anatase-type SnO2 in I41/amd was studied in DFT (PBEsol), where its lowest optical phonon at the zone centre (negative if imaginary) equals 145.0 cm⁻¹. Within DFT (r2SCAN), the (100) surface of CsBC3BrF9 in P213 (ending in F over 2 F, F and CF) is found to have a computed gap at face of 6.40 eV. Cs2F5NaNbO in I4mm, No. 107 ([110] axis strained by +1%, remaining dimensions unchanged) was studied in DFT (r2SCAN), where its density of states within about 0.2 eV of the Fermi level equals 0.548 states/eV per atom, its energy relative to the unstrained cell equals 0.091 meV/atom and its uniaxial stress, positive in tension equals 0.585 GPa. Within DFT (r2SCAN), Al2CuPt2 in P3m1, No. 156 is found to have a density of 10.79 g/cm³, a mean distance to the nearest neighbour of 2.489 Å, a lattice constant a of 4.171 Å, a lattice constant c of 5.183 Å and a mean distance from the Pt site to its 11 nearest neighbours of 2.676 Å. Within DFT (r2SCAN), Y4Ru3Ag in P4/mmm is found to have a states at the Fermi level of 0.41 per eV per atom. a Cr3Si contact to Si (100), with segregated W was studied in DFT (r2SCAN), where its interface energy equals 1.65 J/m². GeMnRh in P63/mmc, No. 194 was studied in DFT (r2SCAN), where its mean Bader basin volume (Mn) equals 11.0 Å³, its mean Bader basin volume (Rh) equals 17.6 Å³ and its mean Bader basin volume (Ge) equals 14.6 Å³. The (1 1 0) surface of TiV2 in I4/mmm, No. 139 (6.4 Å thick film) was studied in hybrid DFT (HSE06), where its computed band gap equals 0.00 eV.